Simulation summary

MgCdZn2O4 (I4/mmm); DFT (LDA); conventional cell volume 330.9 Å³; number of formula units Z 4
TiW4Si3C8 (P3m1); PET-MAD-S 1.6 (machine-learned potential); conventional cell volume 188.8 Å³; number of atoms in the cell 16